DFT results

At the non-SCC DFTB (tight binding) level, Si$_{2}$C (C222$_{1}$, no. 20) shows a unit cell volume (24 atoms) of 351.1 Å³.
According to PBEsol, MgScAlO$_{4}$ (R3m, no. 160) has a cell volume V (hexagonal axes) of 227.6 Å³, a number of formula units Z of 3 and a volume per atom of 10.84 Å³.
According to r²SCAN, NaLiBa$_{2}$Pd$_{2}$H$_{6}$ (P$\bar{3}$m1, no. 164) has a cell volume (12 atoms) of 185.6 Å³.
According to PBEsol, orthorhombic CaZrO$_{3}$ (Pnma, no. 62) has a unit cell volume of 255.1 Å³ and a number of formula units Z of 4.